Computed values

According to r2SCAN+rVV10, La<sub>2</sub>CoPtC (space group P4/mmm) has a formation energy from the elements of -0.6 eV per atom.

At the r2SCAN+SOC level, holes in TbAuGe (space group P6<sub>3</sub>mc) (remark: The undoped crystal's own electrons and holes change the coefficient by 10 μV/K or more up to 10²⁰ per cm³ at 300 K, up to 10²⁰ at 600 K and up to 10²⁰ at 900 K, and the second set's often at heavier doping and lower temperature too. Those values, of which some even have their sign reversed, hang on the overlap, and on giving electrons and holes the same relaxation time. r2SCAN can close a real gap. In the DFT code and without spin-orbit coupling, HSE06 gives these bands no gap) shows a Seebeck coefficient S at T = 600 K and doping concentration 1e+18 cm⁻³ of -24 μV K⁻¹, a Seebeck coefficient S at T = 600 K and doping concentration 1e+19 cm⁻³ of -22 μV K⁻¹, a Seebeck coefficient S at T = 600 K and doping concentration 1e+20 cm⁻³ of -9 μV K⁻¹ and a Seebeck coefficient S at T = 600 K and doping concentration 1e+21 cm⁻³ of 30 μV K⁻¹.

According to r2SCAN+rVV10 with HSE06 band edges, Re(0001) deposited on Hf-terminated SrHfO<sub>3</sub>(101) has an n-type SBH of 2.43 eV.

At the r2SCAN+rVV10 level, LaTe<sub>2</sub>S (space group Cmcm) shows a volume-specific absorption cross-section σ<sub>abs</sub>/V of a small sphere in H₂O (400–700 nm) of 33 μm²/μm³ and a volume-specific absorption cross-section σ<sub>abs</sub>/V of a small sphere in H₂O (700–1350 nm) of 1.1 μm²/μm³.